First-principles data

HSE predicts that lithium manganese(III) oxide [I41/a, #88] has an average altermagnetic splitting ⟨ΔE⟩ from HSE06 of 0.180 eV.
a study of an altermagnet's splitting in HSE06 (with r2SCAN's k-mesh correction) predicts that CrOsO4 [Pnc2] (remark: from a coarse k-mesh) has an average altermagnetic splitting ⟨ΔE⟩ from HSE06 of 0.040 eV.